monoclinic GaBiCa2O6 [P2_1/c]
functional: DFT-r2SCAN
volume: 12.2 Å³/atom

YNb2Al4 [I4/mmm]
functional: DFT-PBEsol
volume: 18.2 Å³/atom